{"formula": "InGa₅Te₃Se₃", "sg": "#8", "xc": "r²SCAN+D3(BJ)", "lowest optical phonon at the zone centre (negative if imaginary) [cm⁻¹]": 42.55}
{"formula": "Ba₃Lu₄O₉", "sg": "#146", "xc": "a photodiode's simulation (drift-diffusion, with HSE06's gap and AMSET on r²SCAN's bands)", "remark": "for evenly absorbed light, since the calculation absorbs none", "photodiode bandwidth [GHz]": 0.13, "saturation current density [A/cm²]": 80.8}
{"formula": "ZrTiGe₂N₅", "sg": "#11", "xc": "r²SCAN", "energy of formation [eV/atom]": -0.91}
{"formula": "Mg4Sn3Ge3O16", "sg": "P3m1", "xc": "HSE", "calculated widest gap near the Fermi level [eV]": 4.206, "calculated gap between filled and empty levels [eV]": 4.206}